DFT results

r²SCAN+U predicts that MnIn2TeO8 [Cmmm] has a convex hull distance ΔE_hull of 94 meV atom⁻¹, a crystallographic density D_x of 6.37 g/cm^3 and a ΔH_f (incl. SOC) of -1.618 eV/atom.

r²SCAN predicts that Ca3W on amorphous ZrO2 (remark: a learned potential made the glass) has a work function Φ of the detached electrode of 2.911 eV.

r²SCAN+rVV10 gives Fm-3m Ir(110) on I4/mmm Sr3Ti2O7(001), fit 2 a shortest nearest-neighbour distance across the interface of 2.12 Å and an interface dipole barrier of 3.44 eV.

r²SCAN+rVV10 gives tetragonal BaBiSr [No. 129] a K/μ of 1.46, a longitudinal speed of sound of 2.98 km s⁻¹, a transverse wave speed c_T of 1.78 km s⁻¹, an average elastic wave velocity v_m of 1.97 km s⁻¹, a Debye temperature θ_D of 169 K and a minimal lattice thermal conductivity (k_min) of 0.30 W/(m·K).

r²SCAN+rVV10 predicts that triclinic C6H12N2O7P2 [No. 2] has an elastic constant C11 of 81.3 GPa, an elastic constant C12 of 26.8 GPa, an elastic constant C13 of 9.6 GPa, an elastic constant C22 of 51.1 GPa, an elastic constant C23 of 9.8 GPa and an elastic constant C33 of 51.4 GPa.

r²SCAN gives ZrSn(PO4)2 [C2/m] a CBM effective mass of 2.70 mₑ.

HSE06 gives tetragonal Be4C3Si [No. 115] a calculated lowest direct bandgap of 1.30 eV.

r²SCAN+rVV10 predicts that the B1 ThSe(100)/orthorhombic MgB4(001) interface has a shortest nearest-neighbour distance across the interface of 2.57 Å and an interface dipole barrier of -2.01 eV.

HSE06 gives a Ni_{i} center in a-SiN1.333 (remark: this method missed its lab check in oxides; a learned potential made the glass) a standard deviation over sites of the vertical charge transition level above the VBM, charge +2 to +1 of 0.30 eV, a standard deviation over sites of the vertical charge transition level above the VBM, charge +1 to +2 of 0.29 eV and a standard deviation over sites of the vertical charge transition level above the VBM, charge 0 to +1 of 0.56 eV.

r²SCAN predicts that a F_{i} center in orthorhombic CTiV3 [No. 62] (remark: with a doubt in its output) has a binding energy for single-F insertion of 3.50 eV.

r²SCAN+rVV10 predicts that monoclinic FePtSb6 [No. 12] has an electron effective mass perpendicular to the ab plane of 0.21 mₑ, a conduction-band effective mass along b of 0.30 mₑ and an electron effective mass along the a axis of 0.51 mₑ.

r²SCAN+SOC predicts that holes in tetragonal F4LiO2Re [No. 113] (remark: The holes are so heavy that they may hop rather than move in bands, which the calculation assumes) has a Seebeck coefficient (1e+18 cm⁻³ doping, 300 K) of 862 μV/K, a Seebeck coefficient (1e+19 cm⁻³ doping, 300 K) of 663 μV/K, a Seebeck coefficient (1e+20 cm⁻³ doping, 300 K) of 465 μV/K and a Seebeck coefficient (1e+21 cm⁻³ doping, 300 K) of 264 μV/K.

r²SCAN gives orthorhombic Ag5F2O4P [No. 38] a convex hull distance ΔE_hull of 22 meV atom⁻¹, an atomisation energy per atom of 3.76 eV/atom and a crystallographic density D_x of 6.71 g/cm^3.

r²SCAN predicts that monoclinic F5InSr [No. 15] has a G of 39.7 GPa, a Young's modulus of 104 GPa, a Poisson's ratio of 0.32, a crystallographic density D_x of 5.54 g/cm^3, a bulk modulus under hydrostatic loading of 93.7 GPa and an A^U of 0.72.

r²SCAN gives WIr3 [Pmmn] a plasma frequency of 4.36 eV, an rms Fermi velocity ⟨v_F²⟩^(1/2) of 4.56 ×10⁵ m/s, a ρ·λ of 12.4 ×10⁻¹⁶ Ω m², a minimum unscreened plasma frequency of 4.24 eV, a maximum Drude plasma frequency of 4.46 eV and a resistivity × MFP along the best axis of 11.9 ×10⁻¹⁶ Ω m².

HSE06 predicts that cubic Cu3LaO12Pd4 [No. 204] has a highest Cu on-site moment magnitude within atom-centered spheres of 0.71 μ_B and a highest Pd on-site moment magnitude within atom-centered spheres of 0.12 μ_B.

r²SCAN+rVV10 predicts that trigonal B2Br8CsNa [No. 147] has an average Bader volume of Cs of 37.0 Å³, an average Bader volume of Na of 10.0 Å³, an average Bader volume of B of 4.5 Å³ and an average Bader volume of Br of 36.2 Å³.

r²SCAN predicts that GeC3Cl [P-3m1] has a crystallographic density D_x of 2.60 g/cm^3, a decomposition energy (negative if stable) of 20 meV atom⁻¹, an atomisation energy per atom of 5.85 eV/atom and an electronic DOS g(E_F) of 0.03 per eV per atom.

r²SCAN gives cubic Ba4CaNb3O12 [No. 229] a magnetic moment per atom of 0.0 Bohr magnetons per atom.

r²SCAN+rVV10 gives monoclinic S6SnTiZr [No. 8] (remark: doubtful: it includes the strain energy of another functional's geometry) an energy relative to the composition-weighted average of TiSn2S6 and TiZr2S6 in their C2/m forms of 12.63 meV atom⁻¹.

GGA-PBEsol gives Zr2Ni2Sn [Cmmm] a D(E) averaged from about 0.2 eV below to about 0.2 eV above E_F of 0.632 states/eV per atom, a modulus of rigidity (Hill average) of 60.83 GPa, an E_VRH of 158.2 GPa, a ν_VRH of 0.301, a polycrystalline P-wave velocity of 5.131 km s⁻¹ and a v_t (polycrystal) of 2.739 km s⁻¹.

r²SCAN gives Cd2OS [Cm] (at 300 K) a 50% thermal conductivity accumulation frequency of 41 cm-1 and a 90% thermal conductivity accumulation frequency of 115 cm-1.

HSE06 predicts that SrMnTeO6 [P312] has a highest Mn on-site moment magnitude within atom-centered spheres of 2.64 μ_B.

r²SCAN predicts that tetragonal NTi2ZnZr [No. 123] has an average volume per atom of 15 A^3/atom.

r²SCAN+rVV10 predicts that monoclinic HfIn2S3 [No. 11] has an elastic constant C44 of 25.2 GPa, an elastic constant C55 of 15.3 GPa, an elastic constant C66 of 6.3 GPa, an elastic constant C15 of 7.0 GPa, an elastic constant C25 of -0.5 GPa and an elastic constant C35 of 8.8 GPa.

r²SCAN+rVV10 predicts that the orthorhombic Ag3Sn(100)/orthorhombic FeSi2(110) interface has a shortest nearest-neighbour distance across the interface of 2.46 Å and an interface dipole barrier of -0.29 eV.

r²SCAN predicts that rhombohedral Ba3O6RhSr [No. 167] has an rms vibrational amplitude of barium in the c direction at 298 K of 0.084 Å, a 298 K rms displacement ⟨u_⊥c²⟩^(1/2) of barium atoms of 0.083 Å, an rms vibrational amplitude of strontium in the c direction at 298 K of 0.068 Å, a 298 K rms displacement ⟨u_⊥c²⟩^(1/2) of strontium atoms of 0.084 Å, an rms vibrational amplitude of rhodium in the c direction at 298 K of 0.060 Å and a 298 K rms displacement ⟨u_⊥c²⟩^(1/2) of rhodium atoms of 0.064 Å.

r²SCAN predicts that cubic InRh6Y12 [No. 204] has a Re(ε) at 633 nm of -0.15 and an ε″(633 nm) of 21.

PET-MAD-S 1.6 (machine-learned potential) predicts that tetragonal As4BiGa3In2 [No. 119] has an average volume per atom of 27 A^3/atom.

r²SCAN+U predicts that orthorhombic Cu4FeIn8Mn3O20 [No. 25] has an E_f of -1.7 eV/atom.

r²SCAN+rVV10 predicts that tetragonal AuKTe2 [No. 127] has an average volume per atom of 33 A^3/atom.

HSE06+D3 gives bromoform (CHBr3) [P63] (at 3 GPa) a minimum optical phonon frequency ω_min at the Γ point (imaginary modes negative) of 46.21 cm-1.